Task: estimate the HSE06 hybrid DFT result for rhombohedral ZnCo4Nb3 in R-3m, no. 166 (remark: another spin order may be lower).
Answer: total magnetic moment 5.39 μB per formula unit

Q: What does GGA-PBE give for FeZnTe2 in P-4m2?
A: The total magnetic moment is 0.00 μB per formula unit.

Q: What does HSEsol give for rhombohedral Ba3SeO6 in R-3, no. 148?
A: The total magnetic moment is 0.00 μB per formula unit.

Task: estimate the r2SCAN meta-GGA result for tetragonal InRbTe2 in I4/mcm, no. 140.
Answer: total magnetic moment 0.00 μB per formula unit

Task: estimate the HSE12s result for cubic In5Gd3O12 in Ia-3d, no. 230.
Answer: total magnetic moment 21.0 μB per formula unit

Q: What does PBEsol+SOC give for trigonal Ce2O2S in P-3m1, no. 164?
A: The total magnetic moment is 1.88 μB per formula unit.

Q: What does DFT-LDA give for triclinic MnMg2I3Br3 in P1, no. 1 (remark: another spin order may be lower)?
A: The total magnetic moment is 5.00 μB per formula unit.

Task: estimate the WC result for tetragonal Al3CoMn2 in P4/mmm, no. 123 (remark: other calculations of this phase find no net moment).
Answer: total magnetic moment 4.68 μB per formula unit

Q: What does HISS give for CaCo4In6 in I-42m (remark: other calculations of this phase find no net moment)?
A: The total magnetic moment is 6.56 μB per formula unit.

Q: What does r2SCAN meta-GGA give for hexagonal Fe3NbScGe in P63mc, no. 186 (remark: the magnetic order is undecided)?
A: The total magnetic moment is 0.00 μB per formula unit.

Task: estimate the r2SCAN meta-GGA result for tetragonal In3WMn4 in P4/mmm, no. 123 (remark: another spin order may be lower).
Answer: total magnetic moment 11.78 μB per formula unit

Task: estimate the r2SCAN meta-GGA result for tetragonal Au2Mn in I4/mmm, no. 139.
Answer: total magnetic moment 4.21 μB per formula unit

Q: What does r2SCAN meta-GGA give for hexagonal Co6TiSi6 in P6/mmm, no. 191?
A: The total magnetic moment is 0.9 μB per formula unit.

Q: What does rev-vdW-DF2 give for orthorhombic OF2 in Aea2, no. 41?
A: The total magnetic moment is 0.00 μB per formula unit.

Q: What does HSE06 hybrid DFT give for TlCaF3 in R3c?
A: The total magnetic moment is 0.00 μB per formula unit.

Q: What does GGA-PBEsol give for tetragonal Co3Fe in I4/mmm, no. 139?
A: The total magnetic moment is 7.26 μB per formula unit.

Task: estimate the r2SCAN meta-GGA result for Ni17Rh2O20 in P-1.
Answer: total magnetic moment 2.00 μB per formula unit

Task: estimate the r²SCAN+rVV10 result for Sr9Bi2Te6 in P-3m1.
Answer: total magnetic moment 0.00 μB per formula unit

Q: What does r²SCAN+rVV10 give for orthorhombic CoZrSi in Pnma, no. 62 (remark: the magnetic order is undecided)?
A: The total magnetic moment is 0.80 μB per formula unit.

Q: What does PBE+U give for monoclinic MnLi2F5 in C2/c, no. 15?
A: The total magnetic moment is 0.00 μB per formula unit.

Q: What does r²SCAN+U give for monoclinic FeCuNa2O4 in P2/m, no. 10?
A: The total magnetic moment is 0.00 μB per formula unit.

Task: estimate the r²SCAN+rVV10 result for tetragonal BeBaTe2 in I4/mcm, no. 140.
Answer: total magnetic moment 0.00 μB per formula unit

Q: What does GGA-PBEsol give for Gd2ScO2 in I4/mmm (remark: another spin order may be lower)?
A: The total magnetic moment is 15.90 μB per formula unit.

Q: What does rVV10 give for trigonal W2VSe4Te2 in P3m1, no. 156?
A: The total magnetic moment is 0.96 μB per formula unit.